{"formula": "B2 FeRh", "sg": "Pm-3m", "xc": "MACE-MPA-0 (machine-learned potential)", "unit cell volume (2 atoms) [Å³]": 27.45}